Calculated properties

| Crystal | Space group | Case | Method | Remark | Optical absorption edge taken at α = 1 μm⁻¹ [eV] |
|---|---|---|---|---|---|
| YBiCr2O8 | F222 | gap: HSE06, wavelength: 193, thickness: 500 | r2SCAN+U with independent particles and HSE06's gap, where absorption reaches 1 per μm | by direct transitions alone, 0.04 eV above the indirect gap | 1.70 |